First-principles data

BLYP run on YCu in Pm-3m finished: cell volume (2 atoms) = 42.58 Å³
r2SCAN+D4 run on delafossite AgInO2 in R-3m finished: cell volume (hexagonal axes, Z = 3) = 175.4 Å³, volume per atom = 14.62 Å³
OFR2 run on AsGa3InSb3 in Cm finished: cell volume (16 atoms) = 363.6 Å³
DFT (r2SCAN) run on As2O2Sr2Te3 in C2/m finished: cell volume (18 atoms) = 463.3 Å³